At the r2SCAN meta-GGA level, Mg3AsN [P6_3/mmc, hexagonal] shows a unit cell volume of 455.7 Å³ and a number of formula units Z of 6.